Simulation summary

crystal; symmetry; case; functional; remark; surface energy σ [J m⁻²]; expt.
Ir3ZrRhBi3O14; R-3m; (21-31) surface plane; GGA-PBEsol; -; 1.20; -
titanium; R-3m; (10-14) surface plane; r2SCAN+D4; -; 2.13; Ti (phase not stated): mean surface energy 1.69 J/m² (at the melting point)
MoAg6Cl12; R-3; (02-21) surface plane; r²SCAN; -; 0.17; -
SnBeAs2; Pna21; (010) surface plane; r²SCAN; -; 0.73; -
MnCs4As2S8; P-1; (001) surface plane, terminated by Cs over 2 S; r2SCAN+rVV10; -; 0.27; -
Ti6Al2O; P-3m1; (0001) surface, 18.5 Å film; GAM; doubtful: it includes the strain energy of another functional's geometry; 2.77; -
AuTi6As2; P-62m; (10-10) surface plane, 12.1 Å film; r2SCAN+D3(BJ)-ATM+SOC; doubtful: it includes the strain energy of another functional's geometry; 2.21; -
ZnCd3O4; Pmn21; (100) surface plane; r²SCAN; -; 0.98; -
Cu4MgLi7Ge3Si; R3m; (02-21) surface plane; r2SCAN+rVV10; -; 0.92; -
cobalt monophosphide; Pnma; (001) surface plane, terminated by P over Co; r²SCAN; -; 1.27; -
Mg8Ca; I4/mmm; (411) surface plane; r²SCAN; -; 0.69; -
Hf13Lu3AsTe31; P3m1; (0001) surface plane; r²SCAN; -; 0.05; -
BaRh2Zn; R3m; (11-20) surface, 4.4 Å film; r²SCAN; -; 1.17; -
AlMn3Ti2; P63/mmc; (11-20) surface plane, no spin; GGA-PBEsol; -; 2.81; -
Sn3Pb; P-4m2; (100) surface plane; r²SCAN; -; 0.60; -
Rh7Ta4Hf2GeSb5Te; P1; (001) surface plane; r²SCAN; may be polar; 1.56; -
Re3W2O2N8H5; Cm; (100) surface plane; r2SCAN+rVV10; may be polar; 5.22; -
Li2BaGeO4; I-42m; (100) surface, 10.8 Å film; HISS+SOC; doubtful: it includes the strain energy of another functional's geometry; 0.83; -
Ni6Fe5Ge; P4/mmm; (001) surface plane; r²SCAN; -; 1.92; -
PbCd3Ho; Imma; (100) surface plane; r²SCAN; -; 0.68; -
Chevrel-phase Mo6SnSe8; -; (11-20) surface plane, terminated by a half layer of Se over a half layer of Se and Mo; r²SCAN; -; 0.40; -
orthorhombic MgSiN2; Pna21; (210) surface; r2SCAN+rVV10; -; 2.44; -
HfMgAs2; Pnnm; (031) surface plane; r²SCAN; -; 1.03; -
Ga4In2O9; P-3c1; (0001) surface plane; GGA-PBEsol; -; 1.05; -
GaIn3P4; I-42m; (101) surface plane; r2SCAN+rVV10; -; 1.11; -
BaZn(CO3)F2; P63/m; (10-12) surface; r²SCAN; -; 0.59; -
barium selenite; Cc; (31-1) surface plane; r²SCAN; -; 0.35; -
AgY3N; Imma; (101) surface plane; r²SCAN; -; 1.16; -
Ni(BF4)F; C2/c; (110) surface, ending in F over B, F and F; r2SCAN+U; -; 0.29; -
La3Au4Sn2; C2/m; (010) surface, 9.4 Å film; PET-OMat-S (machine-learned potential); -; 0.88; -
NbTiO4; Pmma; (100) surface plane, 5.8 Å film; r2SCAN+D3(BJ); doubtful: it includes the strain energy of another functional's geometry; 0.33; -
CoBr2; Pnnm; (010) surface; r2SCAN+rVV10; -; 0.28; -